[r2SCAN+U] Ra2ZnPuO6 (Immm): nearest-neighbour bond length d(Zn–O) = 1.98 Å, nearest-neighbour bond length d(Pu–O) = 2.03 Å, nearest-neighbour bond length d(Ra–O) = 2.98 Å
[r²SCAN] CaAgGa (Imm2): second-order elastic constant C11 = 116 GPa, second-order elastic constant C12 = 21.7 GPa, second-order elastic constant C13 = 52.8 GPa, second-order elastic constant C22 = 107 GPa, second-order elastic constant C23 = 33.1 GPa, second-order elastic constant C33 = 92.8 GPa
[r2SCAN+rVV10] monoclinic C₁₀H₆Cd₂Cl₄CuN₄O₄ (C2/c, monoclinic): ΔE_f = -0.49 eV/atom
[rVV10] trigonal GeBi₄STe₆ (P3̄m1, trigonal): softest optical mode frequency at q = 0 (negative if unstable) = 14.94 1/cm